DFT results

| compound | space group | system | functional | remark | result |
|---|---|---|---|---|---|
| CaScGa | P4/nmm | - | r2SCAN | - | CIE L* 73; CIE 1976 a* coordinate 3; colour coordinate b* -5; C* value in CIELAB color space 6 |
| PbF$_{2}$ | Fm$\bar{3}$m | p-type carriers | HSE06 + spin-orbit coupling | - | Seebeck coefficient S at T = 900 K and doping concentration 1e+18 cm⁻³ 922 uV/K; Seebeck coefficient S at T = 900 K and doping concentration 1e+19 cm⁻³ 724 uV/K; Seebeck coefficient S at T = 900 K and doping concentration 1e+20 cm⁻³ 526 uV/K; Seebeck coefficient S at T = 900 K and doping concentration 1e+21 cm⁻³ 326 uV/K |
| MgZrPdAg | F-43m | - | r2SCAN | - | V/N 18.1 Å³/atom |
| Cr4Ni15Zn | P4/mmm | - | r2SCAN | - | average Bader charge of Cr 0.85 e; average Bader charge of Ni -0.25 e; average Bader charge of Zn 0.31 e |
| Rh2InAl | P4/mmm | - | r2SCAN | - | real part of the relative permittivity at 633 nm 0.08; imaginary part of the dielectric function at 633 nm 15 |
| bixbyite In$_{2}$O$_{3}$ | Ia$\bar{3}$ | ($\mathrm{V_{In}}$–$\mathrm{H_{i}}$) defect complex | r2SCAN | the host may rearrange around v_In–H_i(+1) | metastable (+1/0) charge transition level above the VBM 0.92 eV |
| Ga3VO7 | R3m | +2% biaxial strain in the (11-20) plane | r2SCAN | - | V/N 12.1 Å³/atom |
| ordered TiRhAs$_{0.75}$P$_{0.25}$ | P$\bar{4}$3m | - | r2SCAN | - | electron effective mass m* 0.61 m_e |
| ScNbPd$_{6}$ | P4/mmm | $\mathrm{Au_{Pd}}$ (next to 4 Nb and 8 Pd), site fraction 1/24 | WC | - | N(E) within ~0.4 eV of E$_{F}$ 0.584 states/eV per atom |
| Mn3FeAs4 | P2/m | - | r2SCAN | - | first-neighbor distance r(Fe–As) 2.53 Å; first-neighbor distance r(Mn–As) 2.55 Å |
| Y$_{3}$FeSn | Pm$\bar{3}$m | - | BLYP | - | V/N 28.0 Å³/atom |
| NiAl(110) contact to 1L-MoSSe (Se side down) | - | - | r²SCAN+rVV10 | - | unrelaxed separation energy per unit area 0.637 J/m^2; vertical separation d$_{z}$ at the interface 2.52 Å; contact work function 4.87 eV; vacuum level shift on adding the 2D layer 0.266 eV |
| Sc$_{3}$VO | P4/mmm | - | r2SCAN | - | net magnetic moment μ 0.00 Bohr magnetons per atom |
| GaCl$_{2}$F | C2/m | - | r²SCAN+rVV10 | - | V/N 20.6 Å³/atom |
| Bi$_{2}$NiGaO$_{6}$ | R3 | - | r²SCAN+U | - | E$_{f}$ -1.43 eV atom⁻¹ |
| Ccce AuSn4(001) on Imm2 Cu2SnTe3(010) | - | - | r²SCAN+rVV10 | - | interface separation energy 0.54 J/m^2; d$_{min}$ (film–substrate) 2.55 Å; contact potential V$_{c}$ -0.29 eV |